Computed values

Calculations on orthorhombic copper telluride (CuTe₂) (space group Pnnm, orthorhombic) with r2SCAN+rVV10 yield an interband contribution to ε2 at 3 eV of 7.1 and an interband contribution to ε2 at 5 eV of 8.6. Calculations on tetragonal intermetallic Ta₂MoPt (space group P4/mmm, tetragonal) with r²SCAN yield a reflectance at a wavelength of 450 nm of 59 %, a reflectance at a wavelength of 550 nm of 64 %, a reflectance at a wavelength of 633 nm of 64 % and a reflectance at a wavelength of 650 nm of 62 %. With HSE06+SOC, we obtain for p-type carriers in rhombohedral barium bismuth oxide (BaBi₂O₄) (space group R3̄m, rhombohedral) a thermopower at 300 K for a doping level of 1e+18 cm⁻³ of 600 μV/K, a thermopower at 300 K for a doping level of 1e+19 cm⁻³ of 402 μV/K, a thermopower at 300 K for a doping level of 1e+20 cm⁻³ of 205 μV/K and a thermopower at 300 K for a doping level of 1e+21 cm⁻³ of 60 μV/K. With HSE06, we obtain for a rhombohedral Cd1 Se1 Te4 Zn4(112̄0) slab (space group R3m, rhombohedral) (4.3 Å slab) a surface energy per unit area of 0.18 J/m^2. Calculations on N on O's site in α-AgGaO2 (space group R-3m) (in equilibrium with the phases into which the crystal would decompose) with r2SCAN with HSE06 band edges (remark: further charges may be stable) yield a formation energy (charge +1, Fermi level at VBM) of 5.52 eV and a formation energy (charge -1, Fermi level at VBM) of 5.53 eV. Calculations on Ge5Te4Se (space group I4/mmm) with r2SCAN+SOC (remark: The undoped crystal's own electrons and holes change the coefficient by 10 μV/K or more up to 10¹⁸ per cm³ at 300 K, up to 10¹⁹ at 600 K and up to 10²⁰ at 900 K, and the second set's often at heavier doping and lower temperature too. Those values hang on the gap, and on giving electrons and holes the same relaxation time. r2SCAN usually makes a gap too narrow. HSE06 gives these bands a gap of 0.25 eV) yield a Seebeck coefficient along a at zero doping and T = 600 K of 123 μV/K and a Seebeck coefficient along a at zero doping and T = 900 K of 98 μV/K. Calculations on interstitial Ag in ZnInGaO4 (space group R3m) with HSE06 yield a transition level ε(3+/2+) measured from the VBM of 0.08 eV, a transition level ε(3+/2+) measured down from the CBM of 2.95 eV, a transition level ε(2+/1+) measured from the VBM of 0.61 eV, a transition level ε(2+/1+) measured down from the CBM of 2.42 eV, a transition level ε(1+/0) measured from the VBM of 3.00 eV and a transition level ε(1+/0) measured down from the CBM of 0.03 eV. With r²SCAN, we obtain for stranskiite (CuZn₂(AsO₄)₂) a computed Eg of 1.81 eV.